Within MACE-MPA-0 (machine-learned potential), Sr2In6Si [P-3m1] is found to have a cell volume V of 249.1 Å³, a number of formula units Z of 1 and a volume per atom of 27.67 Å³.
the francium thulium silver chloride Fr2TmAgCl6 [Fm-3m, no. 225] was studied in r²SCAN+rVV10, where its cell volume (40 atoms) equals 1193 Å³.
the potassium lithium magnesium telluride KLiMgTe2 [Cm, no. 8] was studied in vdW-DF-C09, where its volume of the conventional unit cell (Z = 2) equals 309.0 Å³.
Within DFT-r2SCAN, the gallium aluminum nitride GaAlN2 [P3m1, no. 156] is found to have a conventional cell volume of 43.66 Å³, a number of formula units Z of 1 and a volume per atom of 10.91 Å³.
Within PET-OMat-S (machine-learned potential), the indium yttrium aluminum nitride In2YAlN4 [Cm, no. 8] is found to have a unit cell volume of 242.3 Å³, a number of atoms in the cell of 16 and a volume per atom of 15.14 Å³.
Within DFT-r2SCAN, RbLu3O4F2 [P-3m1] is found to have a cell volume V (10 atoms) of 147.8 Å³.
Within HSEsol, the cesium silver chloride Cs2AgCl4 [Cmmm, no. 65] is found to have a conventional cell volume of 885.4 Å³ and a number of formula units Z of 4.
bct C [I4/mmm, no. 139] was studied in DFT (LDA), where its cell volume equals 46.39 Å³ and its number of atoms in the cell equals 8.